Calculations on ordered CdS$_{0.5}$Se$_{0.5}$ (P$\bar{4}$m2) (biaxial ε$_∥$ = -1.6%, (001) plane) with PBEsol yield a calculated minimum direct band gap of 0.620 eV.
With HSE06, we obtain for YCuSe2 (Pnma) a calculated band gap of 2.20 eV.
With HSE06, we obtain for YAlN$_2$ (P3m1) a calculated band gap of 2.91 eV.
Calculations on ZrTi$_2$S$_6$ (P$\bar{3}$1m) with r2SCAN+rVV10 yield a magnetic moment of 0.00 μB/atom.
With r2SCAN+rVV10, we obtain for CsLi$_2$AgPo$_2$ (C2/m) an atomic volume of 31.5 Å3/atom.
With r2SCAN+rVV10, we obtain for Ag$_3$AsI$_6$ (R3) a magnetic moment of 0.00 μB/atom.
With PBE, we obtain for CrB-type VB (Cmcm) a ρ of 5.65 g/cm^3, a decomposition energy ΔE$_d$ (compound minus competing phases) of -53 meV per atom, a cohesive energy E$_c$ of 6.67 eV/atom and a DOS at the Fermi level of 0.31 per eV per atom. In experiments on it, the density is 5.6 g/cm³ (orthorhombic, theoretical density).
With HSE06, we obtain for scheelite-type strontium molybdate a calculated minimum direct band gap of 5.25 eV.
With MACE-MPA-0 (machine-learned potential), we obtain for ZrSiC$_2$ (P3m1) a lowest zone-center optical phonon frequency (negative if imaginary) of 126.7 cm-1.
Calculations on Li3NiO3 (P312) with r2SCAN yield a largest local moment of 1.55 μB, a saturation magnetization of 0.00 T and an energetic preference for ferromagnetism over the lowest-lying alternative ordering of -4 meV per magnetic atom.
Calculations on RuAgCu$_2$ (P3m1) with PET-OMAD-S (machine-learned potential) yield a lowest zone-center optical phonon frequency (negative if imaginary) of 62.72 cm-1.
Calculations on LiPdGa$_2$ (Fm$\bar{3}$m) (at the lattice parameters of LiPdAl$_2$) with PBEsol yield a lowest zone-center optical phonon frequency (negative if imaginary) of 155.2 cm-1.
Calculations on RbTlMg$_3$Te$_4$ (P2) with r2SCAN+rVV10 yield a formation energy from the elements of -0.95 eV/atom.
Calculations on CoPtO2 (R-3m) with r2SCAN yield a shear modulus G of 118 GPa and a Young modulus of 308 GPa.
With r2SCAN+rVV10, we obtain for Cs$_2$SbBrCl$_4$ (Cm) a ρ of 3.60 g/cm^3, a decomposition energy ΔE$_d$ (compound minus competing phases) of 20 meV per atom and a cohesive energy E$_c$ of 3.07 eV/atom.
Calculations on delafossite ScCuO2 (R-3m) with PET-OMAD-S (machine-learned potential) yield a lowest zone-center optical phonon frequency (negative if imaginary) of 116.7 cm-1.